DFT results

At the r²SCAN+SOC level, holes in Sr2TaN3 (C2/c) shows a Seebeck coefficient at 300 K (doping 1e+18 per cm³) of 676 μV/K, a Seebeck coefficient at 300 K (doping 1e+19 per cm³) of 478 μV/K, a Seebeck coefficient at 300 K (doping 1e+20 per cm³) of 284 μV/K and a Seebeck coefficient at 300 K (doping 1e+21 per cm³) of 106 μV/K.
According to r²SCAN+SOC, electrons in KLuS2 (R-3m) has a Seebeck coefficient at 300 K (doping 1e+18 per cm³) of -535 μV/K, a Seebeck coefficient at 300 K (doping 1e+19 per cm³) of -338 μV/K, a Seebeck coefficient at 300 K (doping 1e+20 per cm³) of -156 μV/K and a Seebeck coefficient at 300 K (doping 1e+21 per cm³) of -43 μV/K.
According to r²SCAN+SOC, holes in CaCuTeF (P4/nmm) has a Seebeck coefficient at 300 K (doping 1e+18 per cm³) of 502 μV/K, a Seebeck coefficient at 300 K (doping 1e+19 per cm³) of 306 μV/K, a Seebeck coefficient at 300 K (doping 1e+20 per cm³) of 128 μV/K and a Seebeck coefficient at 300 K (doping 1e+21 per cm³) of 61 μV/K.
At the HSE06+SOC level, holes in Ba3Ga2HfO8 (P-3m1) shows a Seebeck coefficient at 300 K (doping 1e+18 per cm³) of 717 μV/K, a Seebeck coefficient at 300 K (doping 1e+19 per cm³) of 518 μV/K, a Seebeck coefficient at 300 K (doping 1e+20 per cm³) of 322 μV/K and a Seebeck coefficient at 300 K (doping 1e+21 per cm³) of 138 μV/K.
According to r²SCAN+SOC, n-type conduction in Ba3B2N4 (P2_12_12_1) has a Seebeck coefficient at 300 K (doping 1e+18 per cm³) of -540 μV/K, a Seebeck coefficient at 300 K (doping 1e+19 per cm³) of -342 μV/K and a Seebeck coefficient at 300 K (doping 1e+20 per cm³) of -155 μV/K.
According to r²SCAN+SOC, electrons in Cu2In2Se3S (C2) (remark: The undoped crystal's own electrons and holes change the coefficient by 10 μV/K or more up to 10¹⁸ per cm³ at 600 K and up to 10¹⁹ at 900 K, and the second set's often at heavier doping and lower temperature too. Those values hang on the gap, and on giving electrons and holes the same relaxation time. r2SCAN usually makes a gap too narrow. HSE06 gives these bands a gap of 0.85 eV) has a Seebeck coefficient at 300 K (doping 1e+18 per cm³) of -130 μV/K and a Seebeck coefficient at 300 K (doping 1e+19 per cm³) of -51 μV/K.
At the HSE06+SOC level, n-type conduction in HfS2 (P2_1/m) shows a Seebeck coefficient at 300 K (doping 1e+18 per cm³) of -425 μV/K, a Seebeck coefficient at 300 K (doping 1e+19 per cm³) of -233 μV/K, a Seebeck coefficient at 300 K (doping 1e+20 per cm³) of -79 μV/K and a Seebeck coefficient at 300 K (doping 1e+21 per cm³) of -50 μV/K.
At the r²SCAN+SOC level, n-type conduction in ilmenite-type TiSnO3 (remark: The undoped crystal's own electrons and holes change the coefficient by 10 μV/K or more up to 10¹⁸ per cm³ at 900 K, and the second set's often at heavier doping and lower temperature too. Those values hang on the gap, and on giving electrons and holes the same relaxation time. r2SCAN usually makes a gap too narrow. HSE06 gives these bands a gap of 1.88 eV) shows a Seebeck coefficient at 300 K (doping 1e+18 per cm³) of -744 μV/K, a Seebeck coefficient at 300 K (doping 1e+19 per cm³) of -545 μV/K, a Seebeck coefficient at 300 K (doping 1e+20 per cm³) of -347 μV/K and a Seebeck coefficient at 300 K (doping 1e+21 per cm³) of -150 μV/K.
According to r²SCAN+SOC, holes in MgCdZn2O4 (I-42m) has a Seebeck coefficient at 300 K (doping 1e+18 per cm³) of 600 μV/K, a Seebeck coefficient at 300 K (doping 1e+19 per cm³) of 404 μV/K, a Seebeck coefficient at 300 K (doping 1e+20 per cm³) of 227 μV/K and a Seebeck coefficient at 300 K (doping 1e+21 per cm³) of 113 μV/K.
At the r²SCAN+SOC level, n-type conduction in Sr2CaBN3 (P4/mmm) shows a Seebeck coefficient at 300 K (doping 1e+18 per cm³) of -361 μV/K, a Seebeck coefficient at 300 K (doping 1e+19 per cm³) of -176 μV/K and a Seebeck coefficient at 300 K (doping 1e+20 per cm³) of -52 μV/K.
According to r²SCAN+SOC, holes in Be2Si2As3P (C2) has a Seebeck coefficient at 300 K (doping 1e+18 per cm³) of 456 μV/K, a Seebeck coefficient at 300 K (doping 1e+19 per cm³) of 268 μV/K, a Seebeck coefficient at 300 K (doping 1e+20 per cm³) of 121 μV/K and a Seebeck coefficient at 300 K (doping 1e+21 per cm³) of 42 μV/K.
At the HSE06+SOC level, electrons in CaZnTi2O6 (C2/c) shows a Seebeck coefficient at 300 K (doping 1e+18 per cm³) of -737 μV/K, a Seebeck coefficient at 300 K (doping 1e+19 per cm³) of -539 μV/K, a Seebeck coefficient at 300 K (doping 1e+20 per cm³) of -341 μV/K and a Seebeck coefficient at 300 K (doping 1e+21 per cm³) of -147 μV/K.
At the r²SCAN+SOC level, holes in Cu3TaSe3S (R3m) shows a Seebeck coefficient at 300 K (doping 1e+18 per cm³) of 531 μV/K, a Seebeck coefficient at 300 K (doping 1e+19 per cm³) of 340 μV/K, a Seebeck coefficient at 300 K (doping 1e+20 per cm³) of 185 μV/K and a Seebeck coefficient at 300 K (doping 1e+21 per cm³) of 69 μV/K.
At the HSE06+SOC level, electrons in Sr2YTaO6 (I4/m) shows a Seebeck coefficient at 300 K (doping 1e+18 per cm³) of -545 μV/K, a Seebeck coefficient at 300 K (doping 1e+19 per cm³) of -352 μV/K, a Seebeck coefficient at 300 K (doping 1e+20 per cm³) of -191 μV/K and a Seebeck coefficient at 300 K (doping 1e+21 per cm³) of -73 μV/K.
According to HSE06+SOC, holes in GaGeF5 (Immm) has a Seebeck coefficient at 300 K (doping 1e+18 per cm³) of 666 μV/K, a Seebeck coefficient at 300 K (doping 1e+19 per cm³) of 468 μV/K, a Seebeck coefficient at 300 K (doping 1e+20 per cm³) of 274 μV/K and a Seebeck coefficient at 300 K (doping 1e+21 per cm³) of 105 μV/K.
According to r²SCAN+SOC, n-type conduction in YVO2(SeO3)2 (Aem2) has a Seebeck coefficient at 300 K (doping 1e+18 per cm³) of -724 μV/K, a Seebeck coefficient at 300 K (doping 1e+19 per cm³) of -526 μV/K, a Seebeck coefficient at 300 K (doping 1e+20 per cm³) of -326 μV/K and a Seebeck coefficient at 300 K (doping 1e+21 per cm³) of -118 μV/K.
At the HSE06+SOC level, holes in BaCaMgBi2 (Cmc21) shows a Seebeck coefficient at 300 K (doping 1e+18 per cm³) of 210 μV/K, a Seebeck coefficient at 300 K (doping 1e+19 per cm³) of 110 μV/K and a Seebeck coefficient at 300 K (doping 1e+20 per cm³) of 44 μV/K.
According to r²SCAN+SOC, n-type conduction in CsPdCl3 (Ibam) has a Seebeck coefficient at 300 K (doping 1e+18 per cm³) of -709 μV/K, a Seebeck coefficient at 300 K (doping 1e+19 per cm³) of -512 μV/K, a Seebeck coefficient at 300 K (doping 1e+20 per cm³) of -317 μV/K and a Seebeck coefficient at 300 K (doping 1e+21 per cm³) of -136 μV/K.
According to r²SCAN+SOC, holes in Sr2Ca2Bi2O (I4/mmm) (remark: The undoped crystal's own electrons and holes change the coefficient by 10 μV/K or more up to 10¹⁸ per cm³ at 900 K, and the second set's often at heavier doping and lower temperature too. Those values hang on the gap, and on giving electrons and holes the same relaxation time. r2SCAN usually makes a gap too narrow. HSE06 gives these bands a gap of 0.75 eV) has a Seebeck coefficient at 300 K (doping 1e+18 per cm³) of 367 μV/K, a Seebeck coefficient at 300 K (doping 1e+19 per cm³) of 189 μV/K and a Seebeck coefficient at 300 K (doping 1e+20 per cm³) of 73 μV/K.
According to r²SCAN+SOC, holes in PdCu3N (Pm-3m) (remark: The undoped crystal's own electrons and holes change the coefficient by 10 μV/K or more up to 10²⁰ per cm³ at 300 K, up to 10²¹ at 600 K and up to 10²¹ at 900 K, and the second set's often at heavier doping and lower temperature too. Those values, of which some even have their sign reversed, hang on the overlap, and on giving electrons and holes the same relaxation time. r2SCAN can close a real gap. HSE06 gives these bands no gap) has a Seebeck coefficient at 300 K (doping 1e+18 per cm³) of 23 μV/K, a Seebeck coefficient at 300 K (doping 1e+19 per cm³) of 24 μV/K, a Seebeck coefficient at 300 K (doping 1e+20 per cm³) of 36 μV/K and a Seebeck coefficient at 300 K (doping 1e+21 per cm³) of 24 μV/K.
At the HSE06+SOC level, n-type conduction in hexagonal LiCdBO3 shows a Seebeck coefficient at 300 K (doping 1e+18 per cm³) of -402 μV/K, a Seebeck coefficient at 300 K (doping 1e+19 per cm³) of -212 μV/K and a Seebeck coefficient at 300 K (doping 1e+20 per cm³) of -67 μV/K.
According to HSE06+SOC, holes in zinc-blende AlP has a Seebeck coefficient at 300 K (doping 1e+18 per cm³) of 586 μV/K, a Seebeck coefficient at 300 K (doping 1e+19 per cm³) of 390 μV/K, a Seebeck coefficient at 300 K (doping 1e+20 per cm³) of 205 μV/K and a Seebeck coefficient at 300 K (doping 1e+21 per cm³) of 64 μV/K.
According to HSE06+SOC, holes in ordered CdTe0.8S0.2 (R3m) has a Seebeck coefficient at 300 K (doping 1e+18 per cm³) of 369 μV/K, a Seebeck coefficient at 300 K (doping 1e+19 per cm³) of 178 μV/K and a Seebeck coefficient at 300 K (doping 1e+20 per cm³) of 47 μV/K.
At the r²SCAN+SOC level, holes in B2 SrS shows a Seebeck coefficient at 300 K (doping 1e+18 per cm³) of 534 μV/K, a Seebeck coefficient at 300 K (doping 1e+19 per cm³) of 338 μV/K, a Seebeck coefficient at 300 K (doping 1e+20 per cm³) of 156 μV/K and a Seebeck coefficient at 300 K (doping 1e+21 per cm³) of 47 μV/K.